Computed values

| Formula | Space group | Method | Remark | Result |
|---|---|---|---|---|
| KP8 | P1 | r2SCAN+rVV10 | - | total magnetic moment per formula unit 0.00 μB |
| Pr2InGe2 | No. 127 | GGA-PBEsol | other calculations of this phase find no net moment | magnetic moment 4.70 μB per formula unit |
| Br$_{6}$Cs$_{2}$Sb | Fm$\bar{3}$m | HSEsol | - | total spin moment per formula unit 0.00 μB |
| Ga$_{2}$MgRu | Cmcm | r²SCAN | - | total magnetic moment 0.00 μB per formula unit |
| Co$_{2}$RhSc$_{6}$ | Immm | r²SCAN | - | total spin moment 0.00 μB per formula unit |
| B$_{4}$Mn$_{3}$ | Immm | WC | - | total spin moment per formula unit 5.25 μB |
| Fe$_{7}$Pd | I4/mmm | r2SCAN+rVV10 | another spin order may be lower | total magnetic moment per formula unit 19.77 μB |
| Co$_{3}$LuPt$_{2}$Sb | R$\bar{3}$m | GGA-PBE | - | total spin moment 0.00 μB/formula unit |
| B$_{2}$BaSe$_{6}$ | C2/m | r²SCAN | - | total magnetic moment 0.00 μB/formula unit |
| AsHg$_{2}$Sb$_{3}$Sn$_{2}$ | C2 | r2SCAN+rVV10 | - | total magnetic moment 0.00 μB per formula unit |
| EuO$_{2}$SV | P4/mmm | GGA-PBEsol | another spin order may be lower | total spin moment per formula unit 7.24 μB |
| CsSc$_{3}$Te$_{4}$ | R$\bar{3}$m | r²SCAN | - | total magnetic moment per formula unit 0.00 μB |
| Hf$_{2}$Mn$_{3}$V | P6$_{3}$/mmc | r2SCAN+rVV10 | - | net moment 3.56 μB/formula unit |
| AlCo$_{2}$Cu | Fmmm | GGA-PBEsol | doubtful: it relaxed to a cell whose proportions differ from the given one's by over 8%; another spin order may be lower | magnetic moment 2.02 μB per formula unit |
| Sr2MnNbO6 | I4/m | HSE | other calculations of this phase find no net moment | magnetic moment 4.0 μB per formula unit |
| SrMnNiGe2 | C2 | r²SCAN | another spin order may be lower | total spin moment per formula unit 3.08 μB |
| Fe3Pb | Fm-3m | r²SCAN | another spin order may be lower | magnetic moment 8.02 μB/formula unit |
| SbCl2F | P-1 | r2SCAN+rVV10 | - | total magnetic moment 0.00 μB per formula unit |
| chalcopyrite copper iron sulfide | - | r2SCANh | in its own antiferromagnetic order | total magnetic moment per formula unit 0.00 μB |
| Ce$_{2}$FeGe$_{4}$ | Amm2 | AM05+U | another spin order may be lower | magnetic moment 0.69 μB/formula unit |
| samarium oxyfluoride (SmOF) | Pnma | GAM | another spin order may be lower | total magnetic moment 5.00 μB/formula unit |
| BeF$_{4}$KLi | P3 | r²SCAN | - | magnetic moment 0.00 μB per formula unit |
| HgMgS$_{2}$ | I$\bar{4}$2d | HSEsol | - | magnetic moment 0.00 μB/formula unit |
| AgRuCl6 | R-3 | r²SCAN | - | total magnetic moment 0.00 μB per formula unit |